Computed values

Q: What does r2SCAN+rVV10 shifted to the HSE06 gap give for LiH2F3 in Pnma?
A: The threshold energy for direct absorption of 1 per micrometer is 10.91 eV, the calculated absorption edge offset above Eg is 0.27 eV, the threshold energy for direct absorption of 10 per micrometer is 11.25 eV, the direct optical absorption coefficient α at λ = 589 nm is 0.00 per μm and the ideal PCE at 0.5 μm absorber thickness (direct transitions only) is 0.0 %.

Q: What does r2SCAN shifted to the HSE06 gap give for TlCu(BF4)2 in R-3?
A: The threshold energy for direct absorption of 1 per micrometer is 4.51 eV, the calculated absorption edge offset above Eg is 0.75 eV, the threshold energy for direct absorption of 10 per micrometer is 8.81 eV, the direct optical absorption coefficient α at λ = 589 nm is 0.00 per μm and the ideal PCE at 0.5 μm absorber thickness (direct transitions only) is 0.0 %.

Task: estimate the r2SCAN+rVV10 shifted to the HSE06 gap result for C12H15ClN2O5 in P-1.
Answer: threshold energy for direct absorption of 1 per micrometer 4.39 eV, calculated absorption edge offset above Eg 0.05 eV, threshold energy for direct absorption of 10 per micrometer 4.47 eV, direct optical absorption coefficient α at λ = 589 nm 0.00 per μm and ideal PCE at 0.5 μm absorber thickness (direct transitions only) 0.0 %

Q: What does r2SCAN+rVV10 shifted to the HSE06 gap give for RbKHgCl4 in P21/m?
A: The threshold energy for direct absorption of 1 per micrometer is 4.15 eV, the calculated absorption edge offset above Eg is 0.03 eV, the threshold energy for direct absorption of 10 per micrometer is 4.64 eV, the direct optical absorption coefficient α at λ = 589 nm is 0.00 per μm and the ideal PCE at 0.5 μm absorber thickness (direct transitions only) is 0.0 %.

Q: What does r2SCAN shifted to the HSE06 gap give for RbLiSeO3·2H2O in P1?
A: The threshold energy for direct absorption of 1 per micrometer is 6.37 eV, the calculated absorption edge offset above Eg is 0.39 eV, the threshold energy for direct absorption of 10 per micrometer is 6.44 eV, the direct optical absorption coefficient α at λ = 589 nm is 0.00 per μm and the ideal PCE at 0.5 μm absorber thickness (direct transitions only) is 0.0 %.

Task: estimate the r2SCAN+rVV10 shifted to the HSE06 gap result for NaLiGeBr4 in Imma.
Answer: threshold energy for direct absorption of 1 per micrometer 3.78 eV, calculated absorption edge offset above Eg 0.36 eV, threshold energy for direct absorption of 10 per micrometer 4.14 eV, direct optical absorption coefficient α at λ = 589 nm 0.00 per μm and ideal PCE at 0.5 μm absorber thickness (direct transitions only) 0.3 %

Task: estimate the r2SCAN+rVV10 shifted to the HSE06 gap result for PrHAt2 in R3m (remark: 4f levels left out).
Answer: threshold energy for direct absorption of 1 per micrometer 3.52 eV, calculated absorption edge offset above Eg 0.32 eV, threshold energy for direct absorption of 10 per micrometer 3.63 eV, direct optical absorption coefficient α at λ = 589 nm 0.00 per μm and ideal PCE at 0.5 μm absorber thickness (direct transitions only) 1.1 %

Q: What does r2SCAN shifted to the HSE06 gap give for Na2ZnSiO4 in Pc?
A: The threshold energy for direct absorption of 1 per micrometer is 5.64 eV, the calculated absorption edge offset above Eg is 0.53 eV, the threshold energy for direct absorption of 10 per micrometer is 6.25 eV, the direct optical absorption coefficient α at λ = 589 nm is 0.00 per μm and the ideal PCE at 0.5 μm absorber thickness (direct transitions only) is 0.0 %.

Q: What does r2SCAN+rVV10 shifted to the HSE06 gap give for Fr4KCl5 in Immm?
A: The threshold energy for direct absorption of 1 per micrometer is 5.77 eV, the calculated absorption edge offset above Eg is 0.16 eV, the threshold energy for direct absorption of 10 per micrometer is 6.59 eV, the direct optical absorption coefficient α at λ = 589 nm is 0.00 per μm and the ideal PCE at 0.5 μm absorber thickness (direct transitions only) is 0.0 %.

Q: What does r2SCAN shifted to the HSE06 gap give for CaP2S6 in C2/c?
A: The threshold energy for direct absorption of 1 per micrometer is 3.28 eV, the calculated absorption edge offset above Eg is 0.17 eV, the threshold energy for direct absorption of 10 per micrometer is 3.72 eV, the direct optical absorption coefficient α at λ = 589 nm is 0.00 per μm and the ideal PCE at 0.5 μm absorber thickness (direct transitions only) is 2.5 %.

Q: What does r2SCAN+rVV10 shifted to the HSE06 gap give for C10H8N14Zn in P-1?
A: The threshold energy for direct absorption of 1 per micrometer is 3.91 eV, the calculated absorption edge offset above Eg is 0.21 eV, the threshold energy for direct absorption of 10 per micrometer is 4.84 eV, the direct optical absorption coefficient α at λ = 589 nm is 0.00 per μm and the ideal PCE at 0.5 μm absorber thickness (direct transitions only) is 0.2 %.

Q: What does r2SCAN shifted to the HSE06 gap give for K7CaGd2B15O30 in R32?
A: The threshold energy for direct absorption of 1 per micrometer is 6.75 eV, the calculated absorption edge offset above Eg is 0.73 eV, the threshold energy for direct absorption of 10 per micrometer is 7.86 eV, the direct optical absorption coefficient α at λ = 589 nm is 0.00 per μm and the ideal PCE at 0.5 μm absorber thickness (direct transitions only) is 0.0 %.

Q: What does r2SCAN+U shifted to the HSE06 gap give for La2CoGeO6 in R-3?
A: The threshold energy for direct absorption of 1 per micrometer is 4.91 eV, the calculated absorption edge offset above Eg is 0.59 eV, the threshold energy for direct absorption of 10 per micrometer is 5.53 eV, the direct optical absorption coefficient α at λ = 589 nm is 0.00 per μm and the ideal PCE at 0.5 μm absorber thickness (direct transitions only) is 0.0 %.

Task: estimate the r2SCAN shifted to the HSE06 gap result for Na4ThMo4O16 in I41/a.
Answer: threshold energy for direct absorption of 1 per micrometer 5.54 eV, calculated absorption edge offset above Eg 0.11 eV, threshold energy for direct absorption of 10 per micrometer 5.73 eV, direct optical absorption coefficient α at λ = 589 nm 0.00 per μm and ideal PCE at 0.5 μm absorber thickness (direct transitions only) 0.0 %

Task: estimate the r2SCAN+U shifted to the HSE06 gap result for KCoCrF6 in P-1.
Answer: threshold energy for direct absorption of 1 per micrometer 4.43 eV, calculated absorption edge offset above Eg 0.28 eV, threshold energy for direct absorption of 10 per micrometer 6.15 eV, direct optical absorption coefficient α at λ = 589 nm 0.00 per μm and ideal PCE at 0.5 μm absorber thickness (direct transitions only) 0.0 %

Task: estimate the r2SCAN+rVV10 shifted to the HSE06 gap result for TlSbO3 in P6322.
Answer: threshold energy for direct absorption of 1 per micrometer 3.50 eV, calculated absorption edge offset above Eg 0.27 eV, threshold energy for direct absorption of 10 per micrometer 3.78 eV, direct optical absorption coefficient α at λ = 589 nm 0.00 per μm and ideal PCE at 0.5 μm absorber thickness (direct transitions only) 1.2 %

Q: What does r2SCAN+rVV10 shifted to the HSE06 gap give for Cs2HfCl8 in C2/m?
A: The threshold energy for direct absorption of 1 per micrometer is 4.32 eV, the calculated absorption edge offset above Eg is 0.18 eV, the threshold energy for direct absorption of 10 per micrometer is 4.38 eV, the direct optical absorption coefficient α at λ = 589 nm is 0.00 per μm and the ideal PCE at 0.5 μm absorber thickness (direct transitions only) is 0.0 %.

Q: What does r2SCAN+rVV10 shifted to the HSE06 gap give for C12H14CuN4O5 in C2?
A: The threshold energy for direct absorption of 1 per micrometer is 3.40 eV, the calculated absorption edge offset above Eg is 0.00 eV, the threshold energy for direct absorption of 10 per micrometer is 3.42 eV, the direct optical absorption coefficient α at λ = 589 nm is 0.00 per μm and the ideal PCE at 0.5 μm absorber thickness (direct transitions only) is 0.9 %.

Task: estimate the r2SCAN+U shifted to the HSE06 gap result for Li3MnNbO6 in C2.
Answer: threshold energy for direct absorption of 1 per micrometer 3.97 eV, calculated absorption edge offset above Eg 0.21 eV, threshold energy for direct absorption of 10 per micrometer 4.25 eV, direct optical absorption coefficient α at λ = 589 nm 0.00 per μm and ideal PCE at 0.5 μm absorber thickness (direct transitions only) 0.0 %

Task: estimate the r2SCAN shifted to the HSE06 gap result for Cs2Li2GeO4 in P-1.
Answer: threshold energy for direct absorption of 1 per micrometer 5.78 eV, calculated absorption edge offset above Eg 0.46 eV, threshold energy for direct absorption of 10 per micrometer 6.48 eV, direct optical absorption coefficient α at λ = 589 nm 0.00 per μm and ideal PCE at 0.5 μm absorber thickness (direct transitions only) 0.0 %

Q: What does r2SCAN+U shifted to the HSE06 gap give for CaMg6NiO8 in P4/mmm?
A: The threshold energy for direct absorption of 1 per micrometer is 5.23 eV, the calculated absorption edge offset above Eg is 0.18 eV, the threshold energy for direct absorption of 10 per micrometer is 5.24 eV, the direct optical absorption coefficient α at λ = 589 nm is 0.00 per μm and the ideal PCE at 0.5 μm absorber thickness (direct transitions only) is 0.0 %.

Task: estimate the r2SCAN shifted to the HSE06 gap result for Zn2ScAsO6 in C2/c.
Answer: threshold energy for direct absorption of 1 per micrometer 4.24 eV, calculated absorption edge offset above Eg 0.06 eV, threshold energy for direct absorption of 10 per micrometer 4.98 eV, direct optical absorption coefficient α at λ = 589 nm 0.00 per μm and ideal PCE at 0.5 μm absorber thickness (direct transitions only) 0.0 %

Task: estimate the r2SCAN+U shifted to the HSE06 gap result for LiBiNiF6 in P42nm.
Answer: threshold energy for direct absorption of 1 per micrometer 5.84 eV, calculated absorption edge offset above Eg 0.06 eV, threshold energy for direct absorption of 10 per micrometer 6.01 eV, direct optical absorption coefficient α at λ = 589 nm 0.00 per μm and ideal PCE at 0.5 μm absorber thickness (direct transitions only) 0.0 %

Task: estimate the r2SCAN+rVV10 shifted to the HSE06 gap result for PbNpO2(TeO3)2 in C2/m.
Answer: threshold energy for direct absorption of 1 per micrometer 3.58 eV, calculated absorption edge offset above Eg 0.56 eV, threshold energy for direct absorption of 10 per micrometer 4.49 eV, direct optical absorption coefficient α at λ = 589 nm 0.00 per μm and ideal PCE at 0.5 μm absorber thickness (direct transitions only) 1.0 %

Task: estimate the r2SCAN+U+rVV10 shifted to the HSE06 gap result for ordered Cs0.5Rb0.5FeBr4 in P-1.
Answer: threshold energy for direct absorption of 1 per micrometer 3.11 eV, calculated absorption edge offset above Eg 0.03 eV, threshold energy for direct absorption of 10 per micrometer 3.21 eV, direct optical absorption coefficient α at λ = 589 nm 0.00 per μm and ideal PCE at 0.5 μm absorber thickness (direct transitions only) 3.4 %

Task: estimate the r2SCAN+U shifted to the HSE06 gap result for Mg2CoWO6 in P21/c.
Answer: threshold energy for direct absorption of 1 per micrometer 3.64 eV, calculated absorption edge offset above Eg 0.08 eV, threshold energy for direct absorption of 10 per micrometer 3.85 eV, direct optical absorption coefficient α at λ = 589 nm 0.00 per μm and ideal PCE at 0.5 μm absorber thickness (direct transitions only) 0.8 %

Task: estimate the r2SCAN+rVV10 shifted to the HSE06 gap result for Rb2NaZnCl5 in Cmc21.
Answer: threshold energy for direct absorption of 1 per micrometer 5.03 eV, calculated absorption edge offset above Eg 0.32 eV, threshold energy for direct absorption of 10 per micrometer 7.30 eV, direct optical absorption coefficient α at λ = 589 nm 0.00 per μm and ideal PCE at 0.5 μm absorber thickness (direct transitions only) 0.0 %

Task: estimate the r2SCAN+rVV10 shifted to the HSE06 gap result for ordered K0.5Na0.5ScCl4 in P2/m.
Answer: threshold energy for direct absorption of 1 per micrometer 4.72 eV, calculated absorption edge offset above Eg 0.04 eV, threshold energy for direct absorption of 10 per micrometer 5.41 eV, direct optical absorption coefficient α at λ = 589 nm 0.00 per μm and ideal PCE at 0.5 μm absorber thickness (direct transitions only) 0.0 %

Task: estimate the r2SCAN+rVV10 shifted to the HSE06 gap result for Fr3O4At in Imm2.
Answer: threshold energy for direct absorption of 1 per micrometer 3.17 eV, calculated absorption edge offset above Eg 0.16 eV, threshold energy for direct absorption of 10 per micrometer 4.06 eV, direct optical absorption coefficient α at λ = 589 nm 0.00 per μm and ideal PCE at 0.5 μm absorber thickness (direct transitions only) 3.0 %

Q: What does r2SCAN+rVV10 shifted to the HSE06 gap give for C24H24N4O4Si in P-1?
A: The threshold energy for direct absorption of 1 per micrometer is 4.07 eV, the calculated absorption edge offset above Eg is 0.01 eV, the threshold energy for direct absorption of 10 per micrometer is 4.10 eV, the direct optical absorption coefficient α at λ = 589 nm is 0.00 per μm and the ideal PCE at 0.5 μm absorber thickness (direct transitions only) is 0.0 %.

Q: What does r2SCAN+rVV10 shifted to the HSE06 gap give for ordered K2Ge0.5Si0.5Se3 in P1?
A: The threshold energy for direct absorption of 1 per micrometer is 2.99 eV, the calculated absorption edge offset above Eg is 0.22 eV, the threshold energy for direct absorption of 10 per micrometer is 4.05 eV, the direct optical absorption coefficient α at λ = 589 nm is 0.00 per μm and the ideal PCE at 0.5 μm absorber thickness (direct transitions only) is 4.9 %.

Task: estimate the r2SCAN shifted to the HSE06 gap result for Sr2ThF8 in I4/mmm.
Answer: threshold energy for direct absorption of 1 per micrometer 9.35 eV, calculated absorption edge offset above Eg 0.29 eV, threshold energy for direct absorption of 10 per micrometer 9.49 eV, direct optical absorption coefficient α at λ = 589 nm 0.00 per μm and ideal PCE at 0.5 μm absorber thickness (direct transitions only) 0.0 %